{"compound": "ScHf3N2", "space_group": "P-3m1, No. 164", "method": "DFT-r2SCAN", "E_surf for the lowest-energy termination of the most easily formed face in the N-rich limit [J m-2]": 1.93, "work function Φ for the most stable facet and termination at the N-rich limit [eV]": 4.31}